ScNbB4 [Immm, No. 71]
functional: r2SCAN
cell volume V (Z = 2): 113.5 Å³